compound; symmetry; case; functional; remark; result
Mg2FeRh4Ge; P4/mmm; neutral Rh on the Mg site (RhMg) (site 2 of 2), 32-atom cell; PBEsol; -; "electronic DOS in a window of about ±0.4 eV centered on the Fermi energy 0.499 states/eV per atom; DOS spin polarization near E_F -6.56 %; cell spin magnetic moment 18.62 μ_B; largest single-site spin moment (m_max) 3.296 μ_B"
NbTi2SnS8; P3m1; -; r2SCAN; -; electronic DOS in a window of about ±0.4 eV centered on the Fermi energy 0.290 states/eV per atom
CaSn2; P21/m; -; r2SCAN; -; electronic DOS in a window of about ±0.4 eV centered on the Fermi energy 0.509 states/eV per atom
VCl2I; Amm2; -; r²SCAN+D3(BJ); doubtful: the average over energy may be far from the value at the Fermi level itself, and can even change the other way; electronic DOS in a window of about ±0.4 eV centered on the Fermi energy 0.349 states/eV per atom
Mg7Y3Ru; P63/mmc; Ir-for-Ru substitution (IrRu), 1 in 4; vdW-DF2; -; electronic DOS in a window of about ±0.4 eV centered on the Fermi energy 0.691 states/eV per atom
Mg5Ag2Zn; Pbam; -; OFR2; -; electronic DOS in a window of about ±0.4 eV centered on the Fermi energy 0.298 states/eV per atom
Zr5Al2Sb; Fmmm; Sn-for-Sb substitution (SnSb), 1 in 4; r2SCAN; -; electronic DOS in a window of about ±0.4 eV centered on the Fermi energy 1.069 states/eV per atom
Mo2Pd2GeSi; Pmc21; -; PBEsol; -; "electronic DOS in a window of about ±0.4 eV centered on the Fermi energy 0.767 states/eV per atom; modulus of rigidity (Hill average) 73.41 GPa; isotropic Young's modulus in the Voigt–Reuss–Hill (VRH) scheme 198.4 GPa; VRH Poisson's ratio 0.351; v_L (polycrystal) 5.746 km/s; v_t (polycrystal) 2.751 km/s"
Nb3Si2; P4/mbm; As-for-Si substitution (AsSi), 1 in 12; r²SCAN+SOC; -; electronic DOS in a window of about ±0.4 eV centered on the Fermi energy 0.558 states/eV per atom
In4SeS; R3m; 1 + 1 superlattice; HISS; -; electronic DOS in a window of about ±0.4 eV centered on the Fermi energy 0.264 states/eV per atom
NbIr; Pmma; -; AM05; doubtful: the average over energy may be far from the value at the Fermi level itself, and can even change the other way; electronic DOS in a window of about ±0.4 eV centered on the Fermi energy 0.868 states/eV per atom
strontium nickelate; Pm-3m; -; PBEsol; -; "electronic DOS in a window of about ±0.4 eV centered on the Fermi energy 1.027 states/eV per atom; largest single-site spin moment (m_max) 0.499 μ_B"